Simulation summary

r²SCAN+rVV10 run on CdSb2F12 (P-1) finished: electron effective mass parallel to the layers = 0.63 m0, density-of-states mass of conduction electrons = 0.66 m0, Nc at 300 K = 1.3e+19 cm⁻³, ΔE to next CB = 1.52 eV, valence-band hole effective mass = 15 m0, in-plane effective mass of holes = 16 m0
r²SCAN+rVV10 run on struvite-type RbMgPO₄·6H₂O finished: electron effective mass parallel to the layers = 0.50 m0, density-of-states mass of conduction electrons = 0.50 m0, Nc at 300 K = 8.8e+18 cm⁻³, ΔE to next CB = 1.13 eV, valence-band hole effective mass = 20 m0, in-plane effective mass of holes = 47 m0
r2SCAN meta-GGA run on PbC₄NH₅S₂ (P1̄) finished: electron effective mass parallel to the layers = 1.1 m0, density-of-states mass of conduction electrons = 2.3 m0, Nc at 300 K = 8.7e+19 cm⁻³, ΔE to next CB = 0.33 eV, valence-band hole effective mass = 0.93 m0, in-plane effective mass of holes = 0.76 m0